| formula | symmetry | functional | volume of the unit cell [Å³] | number of atoms in the cell |
|---|---|---|---|---|
| monoclinic perovskite bismuth manganite | C2/c, no. 15 | rev-vdW-DF2 | 486.4 | 40 |